DFT results

crystal & symmetry & case & functional & remark & result \\
\hline
AsIn3PSb & Pm & -2.4% uniaxial strain along [100] & vdW-DF-C09 & - & calculated band-gap energy 0.0 eV \\
OSSrZn & Cmcm & - & r2SCAN meta-GGA & - & average electron effective mass 0.37 m0 \\
(100) Ba8HfO24Ti7 surface & I4mm & HfTi7O16-terminated, with Ba8O8 beneath and, on the other side, Ba8O8-terminated, with HfTi7O16 beneath & r2SCAN meta-GGA & - & surface energy averaged over both terminations 1.13 J m⁻²; occupied surface-state energy referenced to the valence band top 0.88 eV; average of the principal surface stresses (mean of both faces, tension positive) 1.9 N/m \\
CaF8Mg2Zn & Cmmm & - & r2SCAN shifted to the HSE06 gap & - & long-wavelength refractive index 1.41; high-frequency relative permittivity 1.99; optical constant n at 589 nm 1.42; zero-frequency electronic birefringence Δn(0) 0.017; birefringence at 589 nm 0.018; Abbe no. 110 \\
MgRh4TiZn2 & P4/mmm & P4/mmm order with 100% unlike pairs & r2SCAN meta-GGA & - & cell volume per atom 14 A^3/atom \\
Ge2La6MgSe14 & P3 & - & r2SCAN+rVV10 & - & cell volume per atom 27 A^3/atom \\
interface of AlxGa1−xAs (x = 0.25) with InxGa1−xP (x = 0.375) on GaAs0.9375Sb0.0625(001) & - & - & HSE06 with spin–orbit coupling & - & band offset CBM(In0.375Ga0.625P) − CBM(Al0.25Ga0.75As) 0.051 eV; band offset VBM(Al0.25Ga0.75As) − VBM(In0.375Ga0.625P) 0.268 eV; calculated bandgap of Al0.25Ga0.75As 1.562 eV; calculated bandgap of In0.375Ga0.625P 1.881 eV \\
Si0.9375Ge0.0625/Si0.875Ge0.03125Sn0.09375 on Si0.75Ge0.25(001) & - & - & HSE06 with spin–orbit coupling & - & band offset CBM(Si0.875Ge0.03125Sn0.09375) − CBM(Si0.9375Ge0.0625) 0.0935 eV; band offset VBM(Si0.9375Ge0.0625) − VBM(Si0.875Ge0.03125Sn0.09375) -0.269 eV; calculated bandgap of Si0.9375Ge0.0625 0.978 eV; calculated bandgap of Si0.875Ge0.03125Sn0.09375 0.802 eV \\
I-43d Y2C3(100) on I4/mmm K2HgO2(001) & - & - & r2SCAN+rVV10 & this method failed a lab check: work of separation & work of separation per unit area 1.80 J m⁻² \\
AgAlSe4Si & I-4 & - & HSE06 hybrid DFT & - & high-frequency relative permittivity 5.75; refraction index 2.40; optical birefringence 0.011; R (below Eg) 0.169; clamped-ion polarisability 25.6 Å³ per formula unit \\
C15H15BrN2O3 & P-1 & - & r2SCAN+rVV10 & - & Vzz(Br) 72.9 ×10²¹ V/m²; ηQ(Br) 0.09; unsigned quadrupole coupling constant (QCC) of Br 544 MHz; highest Br NQR frequency 273 MHz \\
Ba3Cu2Pt7 & R-3m & - & r2SCAN meta-GGA & - & mean Ba Bader volume 21.9 Å^3; mean Pt Bader volume 20.8 Å^3; mean Cu Bader volume 12.3 Å^3 \\
Ge5SnY8 & I-4 & neutral Sn on the Ge site (SnGe) (site 1 of 2), 28-atom cell & r2SCAN meta-GGA & - & mean density of states in a window of roughly ±0.4 eV centred on EF 0.385 states/eV per atom \\
Mg4Cu2In3 & C2/m & - & r2SCAN meta-GGA & - & interband contribution to ε2 at 3 eV 9.5; interband contribution to ε2 at 5 eV 2.4 \\
AuGa3Ti12 & Pmmm & - & r2SCAN meta-GGA & - & mean atoms-in-molecules (AIM) charge on Ti 0.65 e; mean atoms-in-molecules (AIM) charge on Au -2.54 e; mean atoms-in-molecules (AIM) charge on Ga -1.77 e \\
LiNaSb2 & P2_1/c & - & r2SCAN+rVV10 & - & magnetization M 0.0 μB/atom \\